First-principles data

We ran r²SCAN with HSE06 band edges on Er3Si5 on ZnTe(110) (remark: this method failed a lab check: a barrier's change between two contacts on one III–V crystal; this method failed a lab check: a barrier's change between two nitrides or other such compounds on Si or Ge; 4f levels left out) and found that its Schottky barrier to the conduction band is 0.79 eV and its Schottky barrier to the valence band is 1.17 eV.